DFT results

* Cs₄Fe₂O₃Se₂ (space group P3̄m1, No. 164): r2SCAN+rVV10 mass density 4.60 g/cm³, cohesion energy 3.99 eV per atom
* alpha-germanium telluride (space group R3m, No. 160), -1% equibiaxial strain in (0001): PBE0@PBE calculated lowest direct band-gap energy E_dir 1.583 eV
* Sr₂Co₂O₅ (space group Pmc2₁, No. 26): r2SCAN+U magnetic moment 0.00 μB/atom
* Li₃NiH₅ (space group P4/mmm, No. 123): r²SCAN mass density 1.98 g/cm³, cohesion energy 2.69 eV per atom, electronic DOS g(EF) 0.11 per eV per atom